According to r2SCAN+D4, monoclinic Cl<sub>2</sub>·2H<sub>2</sub>O in No. 14 has a cell volume (16 atoms) of 198.6 Å³ and a volume per atom of 12.41 Å³.

At the r2SCAN+rVV10 level, tetragonal Pd<sub>5</sub>PbSe<sub>2</sub> in No. 139 shows a unit-cell volume (Z = 2) of 294.7 Å³.